| Crystal | Space group | Functional | Result |
|---|---|---|---|
| Hf3AuN (hafnium gold nitride) | Pm-3m | DFT (r2SCAN) | cell volume V 84.30 Å³; number of atoms in the cell 5 |
| Li-Pt compound Li7Pt2 | P-31m | MACE-MPA-0 (machine-learned potential) | unit cell volume (Z = 1) 142.2 Å³ |
| ZrGaSe (zirconium gallium selenide) | P4/nmm | SCAN+rVV10 | cell volume 114.4 Å³; number of atoms in the cell 6; volume per atom 19.07 Å³ |
| Sr3Ti4V2O15 (strontium titanium vanadium oxide) | P1 | PBE+U | cell volume (24 atoms) 300.7 Å³ |